DFT results

Compound	Space group	Case	Theory	Remark	Result
monoclinic Zn2Sb2O7	No. 15	-	r²SCAN	-	average Sb-site bond length (4 nearest neighbors) 1.906 Å
orthorhombic Nb2PS10	No. 18	Se at the S position, Wyckoff position 4c at (0.17, 0.11, 0.6), growth conditions giving the defect its lowest formation energy	r2SCAN+rVV10 with HSE06 band edges	-	E_form at the VBM (q = 0) 0.17 eV; E_form at the VBM (q = -1) 2.40 eV; E_form at the VBM (q = -2) 4.73 eV
tetragonal K3NpF8	No. 139	-	r2SCAN+U	-	energy above the hull (EAH) 0.0 meV per atom; ρ 4.13 g/cc
triclinic C7H13FeNO9	No. 2	-	r2SCAN+U+rVV10	-	bulk modulus K 26 GPa
monoclinic Hg3As4O8	No. 14	gap: own, wavelength: 193, period: 100, width: 30, height: 150	Meep, on r2SCAN+rVV10	-	wire-grid extinction ratio (ER) at λ = 193 nm 26.8 dB; wire-grid transmission for the passed polarisation at 193 nm 30 %
orthorhombic BaZn2Ga	No. 38	-	r²SCAN	-	number of electrons in occupied 5p states per Ba atom 6.0; centre of gravity of the occupied Ba 5p states with respect to the Fermi energy -14.00 eV; number of electrons in occupied 3d states per Zn atom 10; centre of gravity of the occupied Zn 3d states with respect to the Fermi energy -7.44 eV; number of electrons in occupied 4s states per Ga atom 1.5; centre of gravity of the occupied Ga 4s states with respect to the Fermi energy -6.06 eV
monoclinic Fe2Pt3Mn	No. 12	-	GGA-PBEsol	not the ground state	bulk modulus K 205 GPa
orthorhombic V2CoPt3	No. 65	-	r²SCAN	-	V-site μ_spin magnitude (incl. SOC) 1.61 μ_B; Co-site μ_spin magnitude (incl. SOC) 1.86 μ_B
monoclinic MnInSn2Se4	No. 10	-	r2SCAN+rVV10	-	Bader partial charge averaged over Mn sites 1.16 e; Bader partial charge averaged over In sites 0.89 e; Bader partial charge averaged over Sn sites 0.92 e; Bader partial charge averaged over Se sites -0.97 e
cubic Ba4TiP4	No. 218	(110) surface, Ba (out of BaP) termination above P, Ba, Ba2TiP2, P, Ba, P, BaP, TiP, Ba, BaP and BaP and, on the other side, Ba termination above P, Ba, BaP, TiP, Ba, P (out of BaP) and BaP	r2SCAN+rVV10	-	average surface formation energy 0.86 J m-2; E_CBM − ESS (lowest unoccupied surface state) 0.30 eV; mean direction-averaged surface stress (tensile positive) 0.1 N/m
tetragonal Cd3Mn2SeTe4	No. 119	-	GGA-PBEsol	not the ground state	bulk modulus K 44 GPa
rhombohedral ordered Sn0.6Si0.2Ge0.2	No. 160	-	GFN1-xTB (tight binding)	-	arithmetic mean of the Voigt and Reuss shear moduli 19.66 GPa; VRH Young's modulus 53.51 GPa; elastic constant C11 95.75 GPa; elastic constant C12 51.85 GPa; elastic constant C13 46.52 GPa; elastic constant C33 97.02 GPa
orthorhombic LaYCu4	No. 71	-	r²SCAN	-	electric field gradient Vzz at Cu 6.27 ×10²¹ V/m²; asymmetry parameter of the electric field gradient at Cu 0.08; absolute value of eQV_zz/h at the copper nucleus 33.4 MHz; highest zero-field quadrupole resonance frequency of the Cu nuclei 16.7 MHz
zircon (ZrSiO4)	-	pair made of La at the Zr position and Y at the Zr position	r²SCAN	-	association energy (La_Zr^{×} + Y_Zr′ → (La_Zr–Y_Zr)′, positive if bound) 0.06 eV; association energy (La_Zr′ + Y_Zr′ → (La_Zr–Y_Zr)′′, positive if bound) -0.29 eV
tetragonal Sr3Cu2Sc2O5S2	No. 139	free holes	HSE06 + spin-orbit coupling	-	maximum PF/τ at 300 K 11 ×10¹⁰ W/(m K² s); maximum PF/τ at 600 K 21 ×10¹⁰ W/(m K² s); maximum PF/τ at 900 K 29 ×10¹⁰ W/(m K² s)
orthorhombic Zn2CuAl	No. 65	-	GGA-PBEsol	-	lowest q = 0 optical phonon frequency ν_opt (minus sign if imaginary) 99.54 cm⁻¹; e-ph coupling constant 0.396; electronic mean free path ℓ at 300 K 13.45 nm
rhombohedral RbRhSe2	No. 166	-	r²SCAN	without LO-TO splitting	highest Γ-point phonon frequency 230 cm⁻¹
Hf3BSe3	P21/m	-	r²SCAN	-	Bader partial charge averaged over Hf sites 1.87 e; Bader partial charge averaged over B sites -2.22 e; Bader partial charge averaged over Se sites -1.13 e
orthorhombic Mo2CrB2	No. 71	-	r²SCAN	-	mean atoms-in-molecules (AIM) basin volume for Mo 12.9 Å^3; mean atoms-in-molecules (AIM) basin volume for Cr 9.4 Å^3; mean atoms-in-molecules (AIM) basin volume for B 8.7 Å^3
Hf3S4Te2	P-3m1	-	HSE06+D3(BJ)	doubtful: it includes the strain energy of another functional's geometry	formation energy -1.5 eV atom⁻¹
orthorhombic Sc4PtGeO	No. 63	-	r²SCAN	-	density of states at the Fermi level with spin-orbit coupling 0.35 per eV per atom
monoclinic germanium arsenide	-	-	HSE06 + spin-orbit coupling	-	intrinsic thermopower at 600 K -171 μV/K; intrinsic thermopower at 900 K -107 μV/K
monoclinic C18H10S2	No. 14	-	r2SCAN+rVV10	-	nearest-neighbour bond length d(C–H) 1.08 Å; shortest C–C bond length 1.39 Å; nearest-neighbour bond length d(C–S) 1.74 Å
LaRu2AsP	I4mm	-	r²SCAN	-	formation energy -1.0 eV atom⁻¹
cubic Ta2MoRe	No. 225	-	r²SCAN	-	ρ 16.28 g/cc; mean nearest-neighbor separation 2.773 Å; cell length a 6.405 Å; average Re-site bond length (8 nearest neighbors) 2.773 Å
chalcopyrite copper aluminium diselenide	-	biaxial ε∥ = -2%, (100) plane	SevenNet-0 (machine-learned potential)	-	elastic strain energy 3.872 meV per atom; half-trace of the in-plane stress tensor (compression negative) -1.418 GPa
Mg15HgGe8Si8N32	P1	-	r2SCANh	-	magnetic moment per atom 0.0 Bohr magnetons per atom
orthorhombic Pd4Ag	No. 71	-	r²SCAN	-	Fermi-level density of states 1.18 per eV per atom
triclinic Li4WO5	No. 2	vanadium at the Li position, 2i site at (0.07, 0.19, 0.7)	HSE	further charges may be stable	(+4/+3) defect level above the top of the valence band 1.65 eV; (+4/+3) defect level below the bottom of the conduction band 3.41 eV; (+3/+2) defect level above the top of the valence band 2.15 eV; (+3/+2) defect level below the bottom of the conduction band 2.91 eV; (+2/+1) defect level above the top of the valence band 3.51 eV; (+2/+1) defect level below the bottom of the conduction band 1.55 eV
Pb3CdSSe3	-	two-dimensional structure	HLE17	doubtful	electron affinity 4.0 eV
scheelite LuNbO4	I41/a	-0.5% biaxial strain in the (001) plane	r²SCAN	-	average volume per atom 12 Å3/atom
chalcopyrite In0.5Al0.5As	-	Fe at the In position	r2SCAN+rVV10 with HSE06 band edges	-	zero-phonon line energy E_ZPL for capture of a hole by the defect with charge -1 0.93 eV; structural relaxation energy after a defect of charge -1 captures a hole 0.08 eV; vertical emission energy for radiative hole capture by the -1 state 0.85 eV; free-to-bound emission linewidth at 300 K (hole capture in charge state -1) 0.15 eV